Task: estimate the DFT (r2SCAN) result for hexagonal Ti3Ca2O8 in P63mc, #186.
Answer: hole mass (in the ab plane) 5.2 m_e and hole mass (along c) 20 m_e

Q: What does DFT (r2SCAN) give for hexagonal Al3PtSr2 in P63/mmc, #194?
A: The quadrupole coupling size (Al) is 5.91 MHz and the highest NQR line (Al) is 1.77 MHz.

Q: What does r2SCAN+rVV10 give for NaCaAcCl6 in P-31c?
A: The energy above hull is 100 meV/atom, the cohesive energy is 4.30 eV/atom, the density is 3.15 g/cm³ and the formation energy with spin-orbit coupling is -2.628 eV/atom.

Task: estimate the r2SCAN+U result for orthorhombic RhNiLiO4 in Imma, #74.
Answer: largest atomic moment 1.24 μB, magnetisation 0.00 T and size of the spin polarisation at Fermi level 100 %

Q: What does DFT (r2SCAN) give for the (11-20) surface of Mn3Ru3ZnP4 in P-6m2 (ending in P over Ru)?
A: The tensile surface stress averaged over directions is 2.9 N/m.

Q: What does DFT (r2SCAN) give for trigonal AlMgLiH6 in P321, #150?
A: The net moment is 0.0 μB/atom.

Q: What does hybrid DFT (HSE06) give for a complex of an Al-on-Zr substitution and a Ga-on-Hf substitution in ordered Hf0.5Zr0.5O2 in Pc, #7 (ordered alloy structure) (remark: some electrons of Al_Zr–Ga_Hf(-4) may be the host's own; the host may rearrange around Al_Zr–Ga_Hf(-4))?
A: The net spin moment (charge -4) is 0 μB.

Q: What does r2SCAN+U shifted to the HSE06 gap give for orthorhombic VRbF4 in Cmmm, #65?
A: The onset of direct absorption at 1 per μm is 4.88 eV, the calculated onset above band gap is 1.31 eV, the onset of direct absorption at 10 per μm is 4.95 eV, the direct absorption at 589 nm is 0.00 per μm and the efficiency of an ideal solar cell 0.5 μm thick by direct absorption is 0.1 %.

Q: What does DFT (r2SCAN) give for orthorhombic Hf5ScMg6N12 in F222, #22?
A: The density is 7.80 g/cm³, the energy above competing phases is 35 meV/atom, the cohesive energy is 5.95 eV/atom and the states at Fermi level is 0.19 per eV per atom.

Q: What does DFT (r2SCAN) give for monoclinic CuIrZr2 in P21/m, #11?
A: The states at the Fermi level per eV per atom of its element (Zr 4d) is 0.69, the states at the Fermi level per eV per atom of its element (Ir 5d) is 0.15 and the states at the Fermi level per eV per atom of its element (Cu 3d) is 0.088.

Q: What does DFT-PBEsol give for a neutral Te vacancy in Ca2TeO5 in C2/c (32-atom cell, from the pure elements)?
A: The defect formation energy is 8.9 eV.

Q: What does DFT (r2SCAN) give for tetragonal Rh5TiMg4 in P4/mmm, #123?
A: The colour CIELAB (L*) is 76, the colour CIELAB (a*) is 0.00, the colour CIELAB (b*) is 1 and the colour CIELAB (C*) is 1.

Task: estimate the r2SCAN+rVV10 result for Ba2ScAu3Sb4 in P-4m2.
Answer: bulk modulus 65 GPa

Q: What does SevenNet-l3i5+D3(BJ) (machine-learned potential) give for wurtzite BeS ((11-20)-plane biaxial strain: +1.5%)?
A: The lowest optical phonon at the zone centre (negative if imaginary) is 147.6 cm⁻¹.

Q: What does r2SCAN+rVV10 give for amorphous Si37.2Ba6O9.7N47.1 (remark: a learned potential made the glass)?
A: The density is 3.404 g/cm³, the Young's modulus is 157.442 GPa, the mean coordination of the cations is 4.496, the mean bond length is 2.015 Å and the formation energy is -1.410 eV/atom.

Q: What does r2SCAN with HSE06 band edges give for a F-on-O substitution in monoclinic GeS2O6 in P21/c, #14 (4e site (0.3, 0.72, 0.59))?
A: The zero phonon line (electron capture at charge +1) is 2.68 eV and the classical barrier to nonradiative capture (electron capture at charge +1) is 0.01 eV.

Q: What does DFT (r2SCAN) give for orthorhombic NiNb2B3 in Fmmm, #69?
A: The reflectance (450 nm) is 49 %, the reflectance (550 nm) is 50 %, the reflectance (633 nm) is 50 % and the reflectance (650 nm) is 50 %.

Q: What does DFT (r2SCAN) give for tetragonal VRu2O6 in P42/mnm, #136?
A: The bulk modulus is 278 GPa.

Q: What does r2SCAN+rVV10 give for rhombohedral MgBi2Te4 in R-3m, #166?
A: The energy above hull is 9 meV/atom, the cohesive energy is 2.89 eV/atom, the density is 6.94 g/cm³ and the formation energy with spin-orbit coupling is -0.417 eV/atom.

Task: estimate the r2SCAN+rVV10 and r2SCAN result for rhombohedral ScBiTe3 in R3m, #160 (remark: signs depend on the cell's orientation).
Answer: piezoelectric stress coefficient (e15) -0.46 C/m², piezoelectric stress coefficient (e22) -0.63 C/m², piezoelectric stress coefficient (e31) -0.52 C/m² and piezoelectric stress coefficient (e33) -0.95 C/m²

Task: estimate the DFT (r2SCAN) result for orthorhombic Ga7Ni2Sc3 in Cmmm, #65.
Answer: mean Bader charge (Sc) 1.54 e, mean Bader charge (Ni) -0.88 e and mean Bader charge (Ga) -0.41 e

Task: estimate the r2SCAN+D3(BJ) result for Y2O2BrI in P4mm.
Answer: mean electron mass 1.75 m_e

Q: What does DFT (r2SCAN) give for orthorhombic Zn3Ti2Zr3 in Immm, #71?
A: The energy of formation is -0.2 eV/atom.

Task: estimate the DFT (r2SCAN) result for rhombohedral Sn2Mn3S2 in R-3m, #166.
Answer: calculated band gap 0.0 eV